Calculated properties

Task: estimate the B3LYP result for vacancy-ordered double perovskite Rb2TeBr6 (Fm-3m).
Answer: volume 39.7 Å³/atom

Task: estimate the r2SCAN result for MgAg3Ga2 (Cmmm).
Answer: elastic constant (C11) 109 GPa, elastic constant (C12) 78.0 GPa, elastic constant (C13) 68.6 GPa, elastic constant (C22) 109 GPa, elastic constant (C23) 64.7 GPa and elastic constant (C33) 101 GPa

Task: estimate the r2SCAN+U result for trigonal potassium iron palladium fluoride (KFePdF$_{6}$) (P312, no. 149).
Answer: effective density of valence states at 300 K 1.1e+21 per cm³, distance to the next valence band of its spin 0.00 eV and distance to the valence top of the other spin 0.31 eV

Task: estimate the r2SCAN result for hexagonal zirconium palladium antimonide (Zr$_{6}$PdSb$_{2}$) (P$\bar{6}$2m, no. 189).
Answer: nearest neighbours (Zr–Pd) 2.70 Å and nearest neighbours (Zr–Sb) 3.00 Å

Task: estimate the r2SCAN result for orthorhombic Cu$_{2}$O(PO$_{4}$) (Pnnm, no. 58) (remark: has imaginary modes).
Answer: most imaginary phonon frequency -49 cm-1

Task: estimate the r2SCAN+rVV10 result for monoclinic lanthanum yttrium scandium antimonide (La$_{2}$YScSb$_{4}$) (P2/m, no. 10).
Answer: interband ε2 (0.5 eV) 1.3, interband ε2 (0.75 eV) 6.1, interband ε2 (1 eV) 15, interband ε2 (1.25 eV) 15, interband ε2 (1.5 eV) 13 and interband ε2 (2 eV) 12

Task: estimate the r2SCAN result for chalcopyrite magnesium silicon nitride (I$\bar{4}$2d, no. 122).
Answer: formation energy -1.34 eV/atom

Task: estimate the r2SCAN result for HfAu6Zn (C2/m).
Answer: plasma frequency 4.33 eV, rms Fermi velocity 6.46 ×10⁵ m/s, resistivity times mean free path 18.2 ×10⁻¹⁶ Ω m², lowest plasma frequency 3.38 eV, highest plasma frequency 5.04 eV and resistivity times mean free path along best axis 13.6 ×10⁻¹⁶ Ω m²

Task: estimate the PBEsol result for rhombohedral barium orthovanadate (R$\bar{3}$m, no. 166) (under uniaxial strain of +0.75% in the [1$\bar{1}$00] direction) (remark: without LO-TO splitting).
Answer: highest zone-center phonon 861 cm-1

Task: estimate the r2SCAN result for LaRu2SiP (I4mm).
Answer: states at the Fermi level 0.46 per eV per atom

Task: estimate the r2SCAN result for orthorhombic intermetallic Ca$_{2}$LaNi (Amm2, no. 38).
Answer: wavelength (dip in reflectance) 390 nm and reflectance (dip in reflectance) 44 %

Task: estimate the r2SCAN+rVV10 result for TlS3Cl (P-1).
Answer: energy above hull 59 meV/atom, cohesive energy 3.01 eV/atom, density 4.26 g/cm³ and formation energy with spin-orbit coupling -0.395 eV/atom

Task: estimate the HSE06 result for monoclinic strontium cerium zirconium nitride (Sr$_{3}$Ce$_{2}$ZrN$_{6}$) (C2/m, no. 12).
Answer: calculated band gap 1.87 eV

Task: estimate the r2SCAN result for Ag3SiF7 (Cm) (remark: signs depend on the cell's orientation).
Answer: ions' part of the Pockels coefficient (r31) 2.54 pm/V, ions' part of the Pockels coefficient (r11) 0.98 pm/V, ions' part of the Pockels coefficient (r21) -0.81 pm/V, ions' part of the Pockels coefficient (r23) 0.91 pm/V, ions' part of the Pockels coefficient (r51) -0.84 pm/V and ions' part of the Pockels coefficient (r53) -0.73 pm/V

Q: What does r2SCAN give for tetragonal intermetallic YPt$_{5}$Al$_{2}$ (I4/mmm, no. 139)?
A: The electrons per atom (filled shells, Y 4d) is 2.1, the band centre from the Fermi level (filled shells, Y 4d) is -3.59 eV, the electrons per atom (filled shells, Pt 5d) is 9.0, the band centre from the Fermi level (filled shells, Pt 5d) is -3.81 eV, the electrons per atom (filled shells, Al 3p) is 2.2 and the band centre from the Fermi level (filled shells, Al 3p) is -5.27 eV.

Task: estimate the r2SCAN+rVV10 result for a cubic GaAs(111)A/InSe(0001) [P6$_{3}$/mmc] junction, lattice match 2.
Answer: work of separation 0.370 J/m², shortest distance across 2.99 Å and interface dipole 0.228 eV

Q: What does r2SCAN+rVV10 give for orthorhombic intermetallic YbSc$_{2}$Bi (Cmcm, no. 63)?
A: The electrons per atom (filled shells, Yb 5d) is 1.7, the electrons per atom (filled shells, Yb 4f) is 13.8, the band centre from the Fermi level (filled shells, Yb 4f) is -0.26 eV, the electrons per atom (filled shells, Sc 3d) is 1.8, the band centre from the Fermi level (filled shells, Sc 3d) is -1.06 eV and the electrons per atom (filled shells, Bi 6s) is 1.5.

Task: estimate the r2SCAN result for a nearest-neighbor C$_{\mathrm{Si}}$–B$_{\mathrm{Si}}$ pair in silicon.
Answer: lowest energy found relative to the nearest pair (charge -1, 3.85 Å apart) -0.59 eV, lowest energy found relative to the nearest pair (charge -1, 4.52 Å apart) -0.76 eV and lowest energy found relative to the nearest pair (charge -1, 5.45 Å apart) -0.73 eV

Q: What does r2SCAN give for orthorhombic strontium yttrium rhodium boride (SrYRh$_{6}$B$_{4}$) (Pmmm, no. 47)?
A: The field gradient Vzz (Sr) is 17.8 ×10²¹ V/m², the field gradient's asymmetry (Sr) is 0.07, the quadrupole coupling size (Sr) is 131 MHz, the highest NQR line (Sr) is 21.8 MHz, the field gradient Vzz (Y) is 11.7 ×10²¹ V/m² and the field gradient's asymmetry (Y) is 0.14.

Q: What does HSE06+D3 give for rhombohedral sodium tin nitride (NaSnN) (R3m, no. 160)?
A: The calculated least direct gap is 2.50 eV, the calculated band gap with spin-orbit coupling is 2.05 eV, the density is 5.22 g/cm³ and the energy above competing phases is 31 meV/atom.

Task: estimate the r2SCAN+U result for Zr11VO24 (P1) (remark: without LO-TO splitting).
Answer: highest zone-center phonon 772 cm-1

Task: estimate the PBEsol result for tetragonal Sr$_{2}$Li$_{2}$CoO$_{2}$S$_{2}$ (I4/mmm, no. 139).
Answer: lowest optical phonon at the zone centre (negative if imaginary) 100.3 cm⁻¹

Q: What does r2SCAN+rVV10 give for the rhombohedral Eu$_{3}$As$_{2}$S$_{8}$ (10$\bar{1}$1) surface (R$\bar{3}$c, no. 167) (top layer Eu, then S)?
A: The work function is 3.86 eV.

Q: What does HSEsol give for tetragonal intermetallic MoMnFeAl (P4mm, no. 99) (+3.6% (100) biaxial strain, out-of-plane dimension fixed)?
A: The density of states within about 0.2 eV of the Fermi level is 0.209 states/eV per atom, the mean Fermi velocity is 3.742 10⁵ m/s, the energy relative to the unstrained cell is 53.46 meV/atom and the mean in-plane stress, positive in tension is 18.04 GPa.